Calculated properties

Task: estimate the r2SCAN+rVV10 result for orthorhombic BiHgInS4 (space group Imma).
Answer: conduction-band effective mass 0.25 m_e

Task: estimate the r2SCAN meta-GGA result for hexagonal Ba5Re3O15Cl (space group P63cm) (at 300 K).
Answer: 3rd-order/2nd-order force ratio in percent for thermal displacements with classical statistics 15, percentage of the inverse lifetime of heat-carrying phonons due to four-phonon collisions 15 and Wigner coherence term as a percentage of total κ_L 38

Task: estimate the DFT (PBEsol) result for CrCuSe4 (space group P2/m).
Answer: D(E) averaged from about 0.4 eV below to about 0.4 eV above E_F 0.380 states/eV per atom, Voigt–Reuss–Hill shear modulus 27.51 GPa, E_VRH 68.78 GPa, largest normal-mode wavenumber at the simulation cell's Brillouin-zone center 277.2 cm-1, maximum local spin moment 2.518 μ_B and Poisson's ratio from the Hill-averaged bulk and shear moduli 0.250

Q: What does r2SCAN+rVV10 give for SrSbSe3 (space group P212121)?
A: The energy above the ground-state hull is 0.0 meV atom⁻¹, the crystal binding energy relative to isolated atoms is 3.70 eV atom⁻¹, the density ρ is 5.40 g/cm^3 and the DFT+SOC formation energy is -1.123 eV atom⁻¹.

Q: What does r2SCAN meta-GGA give for hexagonal discandium carbide (Sc2C) (space group P63/mmc) (remark: elastically unstable)?
A: The density ρ is 3.13 g/cm^3.

Q: What does r2SCAN meta-GGA give for tetragonal Tl-2201 (Tl2Ba2CuO6) (space group I4/mmm)?
A: The formation enthalpy is -1.6 eV atom⁻¹.

Q: What does r2SCAN meta-GGA give for PrCu2Si2 (space group I4/mmm)?
A: The electronic density of states at the Fermi level N(E_F) is 0.24 per eV per atom.

Q: What does r2SCAN meta-GGA give for orthorhombic Y5Pt2In4 (space group Pbam)?
A: The single-crystal elastic constant C11 is 120 GPa, the single-crystal elastic constant C12 is 48.5 GPa, the single-crystal elastic constant C13 is 58.1 GPa, the single-crystal elastic constant C22 is 137 GPa, the single-crystal elastic constant C23 is 55.2 GPa and the single-crystal elastic constant C33 is 106 GPa.